Calculated properties

Crystal  Symmetry  Theory  Volume of the unit cell [Å³]  Number of atoms in the cell
intermetallic V₂MoRh₃  No. 123  r2SCAN meta-GGA  82.56  6
lithium calcium vanadium fluoride Li₂CaVF₈  No. 82  PBE+U  266.2  24